| Formula | Symmetry | Method | Result |
|---|---|---|---|
| Sr$_{2}$InBiN | No. 123 | r²SCAN+rVV10 | average Bader volume per Sr atom 19.1 Å³; average Bader volume per In atom 25.9 Å³; average Bader volume per Bi atom 48.0 Å³; average Bader volume per N atom 17.0 Å³ |
| Mg$_{7}$(HPO$_{4}$)$_{4}$(PO$_{4}$)$_{2}$ | No. 2 | DFT-r2SCAN | average Bader volume per Mg atom 4.8 Å³; average Bader volume per H atom 1.2 Å³; average Bader volume per P atom 2.7 Å³; average Bader volume per O atom 15.0 Å³ |